Crystal; Symmetry; Functional; Result
tetragonal ZnCdPbO3; P4mm, #99; rev-vdW-DF2; unit-cell volume (Z = 2) 196.7 Å³
elpasolite-type Cs2AgInF6; -; DFT (PBEsol); "cell volume 732.8 Å³; number of formula units Z 4"
hexagonal NiWSb2; P63/mmc, #194; MACE-MPA-0 (machine-learned potential); "unit cell volume 153.3 Å³; number of atoms in the cell 8"
cubic spinel cadmium indate; -; DFT-LDA; "volume of the unit cell (56 atoms) 763.2 Å³; volume per atom 13.63 Å³"
monoclinic CsRbBi2S4; C2, #5; DFT (PBEsol); "cell volume V 553.2 Å³; number of formula units Z 2"
orthorhombic Ba2HfReN5; Cmcm, #63; r2SCAN meta-GGA; "conventional cell volume 1295 Å³; number of atoms in the cell 72; volume per atom 17.98 Å³"
tetragonal ZnAg3Zr4Bi4; I4mm, #107; r2SCAN meta-GGA; "cell volume V 570.9 Å³; number of atoms in the cell 24; volume per atom 23.79 Å³"
orthorhombic Cs3FeO4; Pnma, #62; r²SCAN+U; unit cell volume (Z = 4) 723.5 Å³
tetragonal ScZrCu6; P4/mmm, #123; PET-OMat-S (machine-learned potential); "unit cell volume 119.6 Å³; number of formula units Z 1"
L12 Pt3Ti; -; DFT (PBEsol); cell volume V (Z = 1) 59.30 Å³
tetragonal Ti3Ni5B2; P4/mbm, #127; r2SCAN meta-GGA; "unit-cell volume (Z = 2) 220.4 Å³; volume per atom 11.02 Å³"
orthorhombic TaNbO5; Pmc21, #26; DFT (PBE); "cell volume 248.5 Å³; number of formula units Z 2"